Compound, Space group, System, Method, Remark, Result
Sr2MgPt, R3m, -, r2SCAN+rVV10, -, shear modulus 8.8 GPa; Young's modulus E 23.7 GPa; negative ratio of transverse to axial strain 0.34; crystal density 4.74 g/cc; B 22.0 GPa; universal anisotropy index (5G_V/GR + KV/KR − 6) 1.4
Sc3BC3, P4/mmm, -, r2SCAN meta-GGA, -, crystal density 3.50 g/cc; energy above the convex hull of competing phases -5 meV atom⁻¹; cohesive energy 6.55 eV atom⁻¹; density of states at the Fermi energy 0.28 per eV per atom
BaZnGa, #194, -, PET-OMat-S (machine-learned potential), -, bulk modulus K 32 GPa
Ba2CuF7, #15, -, r2SCAN meta-GGA, -, static dielectric constant 12
Ti3Cu2In3, #189, -, HSE06 hybrid DFT, doubtful, E_form -0.2 eV atom⁻¹
CaCuSi, P63/mmc, -, r2SCAN meta-GGA, -, worst-axis ρ0λ 38.2 ×10⁻¹⁶ Ω m²; current spin polarisation P -8 %
BiAuOTe, #129, -, r2SCAN meta-GGA, -, energy above the convex hull 99 meV atom⁻¹; cohesive energy 3.23 eV atom⁻¹; crystal density 10.83 g/cc; E_form (SOC) -0.420 eV atom⁻¹
CdHfCl6, #163, -, r2SCAN+rVV10, -, density of states effective mass for electrons 4.7 m_0; conduction band effective density of states Nc at 300 K 2.6e+20 per cm³; energy separation between the two lowest conduction bands 0.00 eV; effective hole mass 4.0 m_0; density of states effective mass of holes 13 m_0; NV (300 K) 1.2e+21 per cm³
ScWB4, #191, -, r2SCAN meta-GGA, -, Vzz(B) 0.20 ×10²¹ V/m²; electric field gradient asymmetry η at the boron nucleus 0.00; modulus of the boron nuclear quadrupole coupling e²Qq/h 0.194 MHz; max. NQR freq. (B) 0.097 MHz
La2Pt7Al12, #174, -, r2SCAN meta-GGA, -, occupation n_3p per Al atom 2.1; centroid of the occupied Al 3p PDOS (EF = 0) -4.03 eV
hexagonal molybdenum ditelluride (0001) covered by orthorhombic ruthenium diarsenide (010), -, -, r2SCAN+rVV10, -, work of separation 0.418 J m-2; shortest nearest-neighbour distance across the interface 3.10 Å; dipole-induced potential shift at the interface 0.623 eV
2H-TaSe2, #194, "Ga atom occupying a Ta lattice site, substituted fraction x = 1/8", r2SCAN+D3(BJ), -, a-axis lattice constant 3.465 Å; unit-cell edge length c 13.00 Å; average of the 6 shortest interatomic distances from the doping site 2.633 Å; change in cell volume per atom 1.216 %